Simulation summary

La$_2$Si$_3$O$_9$ (P6$_3$/m, no. 176) by r2SCAN+rVV10 => unit cell volume 397.0 Å³, number of atoms in the cell 28
Ir$_3$Se$_2$Te$_4$ (C2/m, no. 12) by r2SCAN meta-GGA => unit cell volume 407.0 Å³, number of formula units Z 2